Ti4STe7 in P3m1 / r2SCAN+rVV10 / unit cell volume 321.7 Å³ / number of formula units Z 1 / volume per atom 26.81 Å³
Zr<sub>5</sub>S<sub>2</sub> in C2/c / DFT (r2SCAN) / volume of the unit cell (Z = 4) 549.9 Å³
Sc<sub>6</sub>As<sub>2</sub>PSe<sub>3</sub> in C2/m / hybrid DFT (HSE06) / conventional cell volume 477.0 Å³ / number of formula units Z 2
TlAuF<sub>6</sub> in R-3m / DFT (r2SCAN) / cell volume (hexagonal axes) 383.5 Å³ / number of atoms in the cell 24
TbMnPt in Pmc2<sub>1</sub> / DFT (PBE) / volume of the conventional unit cell 240.7 Å³ / number of formula units Z 4 / volume per atom 20.06 Å³
Zr<sub>4</sub>PdGe in P4/mcc / DFT (r2SCAN) / unit cell volume (Z = 2) 242.3 Å³
Rh<sub>8</sub>Cu in I4/mmm / PET-OMat-S (machine-learned potential) / unit cell volume (18 atoms) 249.8 Å³
CaZn<sub>2</sub>Pb<sub>2</sub> in P4/nmm / DFT (PBEsol) / unit cell volume (Z = 2) 247.8 Å³
BaCu<sub>2</sub>Si in R-3m / r2SCAN+rVV10 / cell volume (hexagonal axes) 250.9 Å³ / number of atoms in the cell 12
ordered AlAs<sub>0.75</sub>Sb<sub>0.25</sub> in Amm2 / DFT (PBE) / unit cell volume 402.4 Å³ / number of atoms in the cell 16
Sn2GePb in Pmm2 / PET-MAD-S 1.6 (machine-learned potential) / conventional cell volume 135.5 Å³ / number of atoms in the cell 4
La<sub>4</sub>Au<sub>3</sub>Ga in Pmm2 / DFT (r2SCAN) / cell volume V 223.1 Å³ / number of atoms in the cell 8 / volume per atom 27.89 Å³
orthorhombic lead fluoride / DFT (r2SCAN) / unit cell volume (12 atoms) 188.9 Å³ / volume per atom 15.74 Å³
HfPtAu<sub>2</sub> in P4/mmm / SevenNet-0 (machine-learned potential) / unit cell volume 70.24 Å³ / number of formula units Z 1
cesium tetrabromopalladate(II) in P4/mmm / r2SCAN+rVV10 / unit-cell volume 285.0 Å³ / number of atoms in the cell 7 / volume per atom 40.71 Å³
ordered SrGe<sub>2</sub>Sb<sub>1.5</sub>As<sub>0.5</sub> in Cm / MACE-MPA-0 (machine-learned potential) / unit-cell volume 564.9 Å³ / number of atoms in the cell 20
CsCrAs<sub>2</sub>S<sub>7</sub> in C2 / hybrid DFT (HSE06) (remark: not the ground state) / conventional cell volume 632.5 Å³ / number of formula units Z 2
Cs<sub>2</sub>KPuBr<sub>5</sub> in Cmc2<sub>1</sub> / r2SCAN+U / unit-cell volume (Z = 4) 1533 Å³
IrCo<sub>2</sub> in Fd-3m / DFT-LDA / cell volume (Z = 8) 274.4 Å³
Ba<sub>5</sub>P<sub>4</sub> in Cmce / r2SCAN+rVV10 / cell volume (36 atoms) 1163 Å³
TlAlSi2Te6 in P312 / HSEsol / unit cell volume 301.5 Å³ / number of atoms in the cell 10
ordered Zr<sub>0.5</sub>Ti<sub>1.5</sub>Pt<sub>2</sub>InSb in C2 / PET-OMat-S (machine-learned potential) / volume of the conventional unit cell (24 atoms) 494.5 Å³
ordered Hf<sub>0.5</sub>Zr<sub>0.5</sub>Se<sub>2</sub> in P2/c / r2SCAN+D3(BJ) / unit cell volume 303.7 Å³ / number of atoms in the cell 12 / volume per atom 25.31 Å³
MgLa<sub>2</sub>N<sub>2</sub> in I4/mmm / DFT (r2SCAN) / unit-cell volume 195.1 Å³ / number of atoms in the cell 10